According to HSE06, as a correction to r2SCAN+rVV10, a (001) slab of KLiMgTe2 in I-4m2 (against: InP) has a surface HSE06 ionization potential of 3.74 eV and a surface electron affinity (EA) from the HSE06 hybrid functional of 0.74 eV.